[r2SCAN] CaFeZnP in P4/nmm: single-crystal elastic constant C11 = 106 GPa, single-crystal elastic constant C12 = 35.5 GPa, single-crystal elastic constant C13 = 35.4 GPa, single-crystal elastic constant C33 = 83.4 GPa, single-crystal elastic constant C44 = 11.8 GPa, single-crystal elastic constant C66 = 48.9 GPa